{"formula": "CuMgP4O12", "sg": "C2/c", "xc": "r2SCAN+U", "V_zz(Cu) [×10²¹ V/m²]": -23.2, "asymmetry parameter of the electric field gradient at Cu": 0.72, "Cu quadrupolar coupling constant C_Q (absolute value) [MHz]": 123, "frequency of the uppermost Cu NQR line [MHz]": 66.7, "V_zz(Mg) [×10²¹ V/m²]": 0.23, "asymmetry parameter of the electric field gradient at Mg": 0.28}
{"formula": "Fe2MnSn", "sg": "I4mm", "xc": "r²SCAN", "V_zz(Sn) [×10²¹ V/m²]": 3.58, "asymmetry parameter of the electric field gradient at Sn": 0.00}
{"formula": "Tl2SrI8", "sg": "C2/m, no. 12", "xc": "r2SCAN+rVV10", "V_zz(Tl) [×10²¹ V/m²]": -11.6, "asymmetry parameter of the electric field gradient at Tl": 0.40, "V_zz(Sr) [×10²¹ V/m²]": -0.76, "asymmetry parameter of the electric field gradient at Sr": 0.77, "Sr quadrupolar coupling constant C_Q (absolute value) [MHz]": 5.62, "frequency of the uppermost Sr NQR line [MHz]": 0.891}
{"formula": "NbVS2", "sg": "Pnma, no. 62", "xc": "r²SCAN", "V_zz(Nb) [×10²¹ V/m²]": -4.02, "asymmetry parameter of the electric field gradient at Nb": 0.63, "Nb quadrupolar coupling constant C_Q (absolute value) [MHz]": 31.1, "frequency of the uppermost Nb NQR line [MHz]": 5.01, "V_zz(V) [×10²¹ V/m²]": -3.87, "asymmetry parameter of the electric field gradient at V": 0.56}
{"formula": "CsRb2PdF5", "sg": "P4/mbm", "xc": "r²SCAN", "V_zz(Cs) [×10²¹ V/m²]": -5.91, "asymmetry parameter of the electric field gradient at Cs": 0.00, "Cs quadrupolar coupling constant C_Q (absolute value) [MHz]": 0.490, "frequency of the uppermost Cs NQR line [MHz]": 0.105, "V_zz(Rb) [×10²¹ V/m²]": -5.07, "asymmetry parameter of the electric field gradient at Rb": 0.43}
{"formula": "CoTi4S8", "sg": "C2/m, no. 12", "xc": "r²SCAN", "V_zz(Co) [×10²¹ V/m²]": 2.35, "asymmetry parameter of the electric field gradient at Co": 0.18, "Co quadrupolar coupling constant C_Q (absolute value) [MHz]": 23.9, "frequency of the uppermost Co NQR line [MHz]": 5.10}
{"formula": "Cs3TeF", "sg": "Pm-3m, no. 221", "xc": "r2SCAN+rVV10", "V_zz(Cs) [×10²¹ V/m²]": -6.99, "asymmetry parameter of the electric field gradient at Cs": 0.00, "Cs quadrupolar coupling constant C_Q (absolute value) [MHz]": 0.580, "frequency of the uppermost Cs NQR line [MHz]": 0.124, "V_zz(Te) [×10²¹ V/m²]": 0.00, "V_zz(F) [×10²¹ V/m²]": 0.00}
{"formula": "Ra2GdUO6", "sg": "Fm-3m, no. 225", "xc": "r2SCAN+U", "V_zz(Ra) [×10²¹ V/m²]": 0.00, "V_zz(Gd) [×10²¹ V/m²]": 0.00, "V_zz(U) [×10²¹ V/m²]": 0.00, "V_zz(O) [×10²¹ V/m²]": -1.43, "asymmetry parameter of the electric field gradient at O": 0.00, "O quadrupolar coupling constant C_Q (absolute value) [MHz]": 0.888}
{"formula": "NiSO4", "sg": "Pnma, no. 62", "xc": "r2SCAN+U", "V_zz(Ni) [×10²¹ V/m²]": 6.55, "asymmetry parameter of the electric field gradient at Ni": 0.72, "Ni quadrupolar coupling constant C_Q (absolute value) [MHz]": 25.7, "frequency of the uppermost Ni NQR line [MHz]": 13.9, "V_zz(S) [×10²¹ V/m²]": 1.17, "asymmetry parameter of the electric field gradient at S": 0.22}
{"formula": "CaYIr", "sg": "C2/m, no. 12", "xc": "r²SCAN", "V_zz(Ca) [×10²¹ V/m²]": 1.86, "asymmetry parameter of the electric field gradient at Ca": 0.93, "Ca quadrupolar coupling constant C_Q (absolute value) [MHz]": 1.83, "frequency of the uppermost Ca NQR line [MHz]": 0.357, "V_zz(Y) [×10²¹ V/m²]": 4.68, "asymmetry parameter of the electric field gradient at Y": 0.04}
{"formula": "YIr2Al2", "sg": "I4/mmm, no. 139", "xc": "r²SCAN", "V_zz(Y) [×10²¹ V/m²]": 9.18, "asymmetry parameter of the electric field gradient at Y": 0.00, "V_zz(Al) [×10²¹ V/m²]": -0.25, "asymmetry parameter of the electric field gradient at Al": 0.00, "Al quadrupolar coupling constant C_Q (absolute value) [MHz]": 0.877, "frequency of the uppermost Al NQR line [MHz]": 0.263}
{"formula": "BaAu2Al", "sg": "Pnma", "xc": "r²SCAN", "V_zz(Ba) [×10²¹ V/m²]": -5.23, "asymmetry parameter of the electric field gradient at Ba": 0.11, "Ba quadrupolar coupling constant C_Q (absolute value) [MHz]": 29.8, "frequency of the uppermost Ba NQR line [MHz]": 15.0, "V_zz(Al) [×10²¹ V/m²]": 1.19, "asymmetry parameter of the electric field gradient at Al": 0.71}
{"formula": "Rb2TlTcI8", "sg": "P2/m, no. 10", "xc": "r2SCAN+rVV10", "V_zz(Tc) [×10²¹ V/m²]": 3.95, "asymmetry parameter of the electric field gradient at Tc": 0.26, "Tc quadrupolar coupling constant C_Q (absolute value) [MHz]": 12.3, "frequency of the uppermost Tc NQR line [MHz]": 2.04}
{"formula": "SrCa3Pd2", "sg": "C2/m", "xc": "r2SCAN+rVV10", "V_zz(Sr) [×10²¹ V/m²]": -2.79, "asymmetry parameter of the electric field gradient at Sr": 0.13, "Sr quadrupolar coupling constant C_Q (absolute value) [MHz]": 20.6, "frequency of the uppermost Sr NQR line [MHz]": 3.43}
{"formula": "C16H28N6O18P4Zn2", "sg": "P-1, no. 2", "xc": "r2SCAN+rVV10", "V_zz(Zn) [×10²¹ V/m²]": 1.62, "asymmetry parameter of the electric field gradient at Zn": 1, "Zn quadrupolar coupling constant C_Q (absolute value) [MHz]": 4.78, "frequency of the uppermost Zn NQR line [MHz]": 1.27}
{"formula": "Y3Ni3Ge", "sg": "C2/m", "xc": "r²SCAN", "V_zz(Ge) [×10²¹ V/m²]": 7.02, "asymmetry parameter of the electric field gradient at Ge": 0.45, "Ge quadrupolar coupling constant C_Q (absolute value) [MHz]": 33.3, "frequency of the uppermost Ge NQR line [MHz]": 5.45}
{"formula": "ScCoIr", "sg": "Imma, no. 74", "xc": "r²SCAN", "V_zz(Sc) [×10²¹ V/m²]": -0.90, "asymmetry parameter of the electric field gradient at Sc": 0.81, "Sc quadrupolar coupling constant C_Q (absolute value) [MHz]": 4.81, "frequency of the uppermost Sc NQR line [MHz]": 0.958, "V_zz(Co) [×10²¹ V/m²]": -4.43, "asymmetry parameter of the electric field gradient at Co": 0.73}
{"formula": "LuYV2O8", "sg": "I-4m2, no. 119", "xc": "r²SCAN", "V_zz(Lu) [×10²¹ V/m²]": 10.3, "asymmetry parameter of the electric field gradient at Lu": 0.00, "Lu quadrupolar coupling constant C_Q (absolute value) [MHz]": 869, "frequency of the uppermost Lu NQR line [MHz]": 186, "V_zz(Y) [×10²¹ V/m²]": 5.41, "asymmetry parameter of the electric field gradient at Y": 0.00}
{"formula": "CoIn2Sn", "sg": "Cmcm", "xc": "r²SCAN", "V_zz(Co) [×10²¹ V/m²]": 2.23, "asymmetry parameter of the electric field gradient at Co": 0.63, "Co quadrupolar coupling constant C_Q (absolute value) [MHz]": 22.7, "frequency of the uppermost Co NQR line [MHz]": 4.66, "V_zz(In) [×10²¹ V/m²]": 15.5, "asymmetry parameter of the electric field gradient at In": 0.92}
{"formula": "YNi2Cu", "sg": "R-3m, no. 166", "xc": "r²SCAN", "V_zz(Y) [×10²¹ V/m²]": -8.11, "asymmetry parameter of the electric field gradient at Y": 0.00, "V_zz(Ni) [×10²¹ V/m²]": 4.40, "asymmetry parameter of the electric field gradient at Ni": 0.00, "Ni quadrupolar coupling constant C_Q (absolute value) [MHz]": 17.2, "frequency of the uppermost Ni NQR line [MHz]": 8.61}
{"formula": "RbYMgBr6", "sg": "P-31c", "xc": "r2SCAN+rVV10", "V_zz(Rb) [×10²¹ V/m²]": -1.51, "asymmetry parameter of the electric field gradient at Rb": 0.00, "Rb quadrupolar coupling constant C_Q (absolute value) [MHz]": 4.87, "frequency of the uppermost Rb NQR line [MHz]": 2.43, "V_zz(Y) [×10²¹ V/m²]": 0.45, "asymmetry parameter of the electric field gradient at Y": 0.00}
{"formula": "In2ZrBr6", "sg": "P4/mnc", "xc": "r2SCAN+rVV10", "V_zz(In) [×10²¹ V/m²]": 3.50, "asymmetry parameter of the electric field gradient at In": 0.60, "In quadrupolar coupling constant C_Q (absolute value) [MHz]": 65.3, "frequency of the uppermost In NQR line [MHz]": 10.6, "V_zz(Zr) [×10²¹ V/m²]": 1.46, "asymmetry parameter of the electric field gradient at Zr": 0.00}
{"formula": "Y2Rh4In3", "sg": "Cmce", "xc": "r²SCAN", "V_zz(Y) [×10²¹ V/m²]": 6.90, "asymmetry parameter of the electric field gradient at Y": 0.01}
{"formula": "NaBiMnF6", "sg": "P-31c, no. 163", "xc": "r2SCAN+U", "V_zz(F) [×10²¹ V/m²]": 6.67, "asymmetry parameter of the electric field gradient at F": 0.47}
{"formula": "Y3Mg3CuGe2", "sg": "P-62m, no. 189", "xc": "r²SCAN", "V_zz(Y) [×10²¹ V/m²]": -3.00, "asymmetry parameter of the electric field gradient at Y": 0.46, "V_zz(Mg) [×10²¹ V/m²]": 0.73, "asymmetry parameter of the electric field gradient at Mg": 0.93, "Mg quadrupolar coupling constant C_Q (absolute value) [MHz]": 3.54, "frequency of the uppermost Mg NQR line [MHz]": 0.946}
{"formula": "YZrPb", "sg": "P4/nmm, no. 129", "xc": "r²SCAN", "V_zz(Y) [×10²¹ V/m²]": -3.82, "asymmetry parameter of the electric field gradient at Y": 0.02, "V_zz(Zr) [×10²¹ V/m²]": 0.61, "asymmetry parameter of the electric field gradient at Zr": 0.12, "Zr quadrupolar coupling constant C_Q (absolute value) [MHz]": 2.61, "frequency of the uppermost Zr NQR line [MHz]": 0.782}
{"formula": "TiPdCu2Zn", "sg": "P2_1/m, no. 11", "xc": "r²SCAN", "V_zz(Ti) [×10²¹ V/m²]": 2.32, "asymmetry parameter of the electric field gradient at Ti": 0.68, "Ti quadrupolar coupling constant C_Q (absolute value) [MHz]": 13.9, "frequency of the uppermost Ti NQR line [MHz]": 2.83, "V_zz(Pd) [×10²¹ V/m²]": -4.68, "asymmetry parameter of the electric field gradient at Pd": 0.39}
{"formula": "ordered W0.75Mo0.25", "sg": "P2/m, no. 10", "xc": "r²SCAN", "V_zz(Mo) [×10²¹ V/m²]": 1.15, "asymmetry parameter of the electric field gradient at Mo": 0.34, "Mo quadrupolar coupling constant C_Q (absolute value) [MHz]": 0.610, "frequency of the uppermost Mo NQR line [MHz]": 0.179}
{"formula": "NbRu2Zn", "sg": "P4/mmm", "xc": "r²SCAN", "V_zz(Nb) [×10²¹ V/m²]": -2.27, "asymmetry parameter of the electric field gradient at Nb": 0.00, "Nb quadrupolar coupling constant C_Q (absolute value) [MHz]": 17.6, "frequency of the uppermost Nb NQR line [MHz]": 2.93, "V_zz(Ru) [×10²¹ V/m²]": -7.65, "asymmetry parameter of the electric field gradient at Ru": 0.11}
{"formula": "CsUVO6", "sg": "P2_1/c, no. 14", "xc": "r²SCAN", "V_zz(Cs) [×10²¹ V/m²]": -5.82, "asymmetry parameter of the electric field gradient at Cs": 0.56, "Cs quadrupolar coupling constant C_Q (absolute value) [MHz]": 0.483, "frequency of the uppermost Cs NQR line [MHz]": 0.100, "V_zz(U) [×10²¹ V/m²]": 89.3, "asymmetry parameter of the electric field gradient at U": 0.22}
{"formula": "Cs3NaCu2Cl6", "sg": "P-3m1, no. 164", "xc": "r2SCAN+rVV10", "V_zz(Na) [×10²¹ V/m²]": -0.17, "asymmetry parameter of the electric field gradient at Na": 0.00, "Na quadrupolar coupling constant C_Q (absolute value) [MHz]": 0.427, "frequency of the uppermost Na NQR line [MHz]": 0.213, "V_zz(Cu) [×10²¹ V/m²]": 15.0, "asymmetry parameter of the electric field gradient at Cu": 0.00}
{"formula": "CaAgZn3", "sg": "I4mm, no. 107", "xc": "r²SCAN", "V_zz(Ca) [×10²¹ V/m²]": 1.35, "asymmetry parameter of the electric field gradient at Ca": 0.00, "Ca quadrupolar coupling constant C_Q (absolute value) [MHz]": 1.33, "frequency of the uppermost Ca NQR line [MHz]": 0.285, "V_zz(Ag) [×10²¹ V/m²]": -4.05, "asymmetry parameter of the electric field gradient at Ag": 0.00}